Simulation summary

| Compound | Symmetry | Functional | Result |
|---|---|---|---|
| ordered Ba₀.₅Ca₀.₅Sb₂ | No. 6 | r2SCAN+rVV10 | modulus of the calcium nuclear quadrupole coupling e²Qq/h 0.963 MHz; frequency of the uppermost Ca NQR line 0.199 MHz |
| AlPt₂Ba | No. 166 | r²SCAN | modulus of the aluminum nuclear quadrupole coupling e²Qq/h 12.1 MHz; frequency of the uppermost Al NQR line 3.64 MHz |
| C₁₄H₇F₄NO | No. 2 | r2SCAN+rVV10 | modulus of the nitrogen nuclear quadrupole coupling e²Qq/h 4.57 MHz; frequency of the uppermost N NQR line 3.60 MHz |
| Ga₅InZn | No. 123 | r²SCAN | modulus of the indium nuclear quadrupole coupling e²Qq/h 63.3 MHz; frequency of the uppermost In NQR line 10.5 MHz |
| lithium bicarbonate | No. 2 | r2SCAN+rVV10 | modulus of the hydrogen nuclear quadrupole coupling e²Qq/h 0.142 MHz; frequency of the uppermost H NQR line 0.114 MHz; EFG V_zz (C) 2.82 ×10²¹ V/m²; carbon electric field gradient (EFG) asymmetry parameter 0.73 |
| perovskite manganese(II) titanate | - | r2SCAN+U | modulus of the titanium nuclear quadrupole coupling e²Qq/h 8.50 MHz; frequency of the uppermost Ti NQR line 1.82 MHz |
| PuLiK₂Br₆ | No. 14 | r2SCAN+U | modulus of the lithium nuclear quadrupole coupling e²Qq/h 0.014 MHz; frequency of the uppermost Li NQR line 0.007 MHz |
| SnZnMgF₆ | No. 149 | r²SCAN | modulus of the zinc nuclear quadrupole coupling e²Qq/h 3.65 MHz; frequency of the uppermost Zn NQR line 1.10 MHz; EFG V_zz (Sn) -1.83 ×10²¹ V/m²; tin electric field gradient (EFG) asymmetry parameter 0.00; EFG V_zz (F) -5.26 ×10²¹ V/m²; fluorine electric field gradient (EFG) asymmetry parameter 0.71 |
| BiZnInS4 | Imma | r²SCAN | modulus of the zinc nuclear quadrupole coupling e²Qq/h 0.801 MHz; frequency of the uppermost Zn NQR line 0.217 MHz; EFG V_zz (In) -1.97 ×10²¹ V/m²; indium electric field gradient (EFG) asymmetry parameter 0.25; modulus of the indium nuclear quadrupole coupling e²Qq/h 36.8 MHz; frequency of the uppermost In NQR line 6.11 MHz |
| Zn₄PtSc | No. 191 | r²SCAN | modulus of the zinc nuclear quadrupole coupling e²Qq/h 11.0 MHz; frequency of the uppermost Zn NQR line 3.30 MHz |
| BaGeSi₃O₉ | No. 188 | r²SCAN | modulus of the germanium nuclear quadrupole coupling e²Qq/h 4.03 MHz; frequency of the uppermost Ge NQR line 0.671 MHz; EFG V_zz (Si) 3.02 ×10²¹ V/m²; silicon electric field gradient (EFG) asymmetry parameter 0.51 |
| SnRhSb | No. 14 | r²SCAN | modulus of the antimony nuclear quadrupole coupling e²Qq/h 230 MHz; frequency of the uppermost Sb NQR line 62.4 MHz |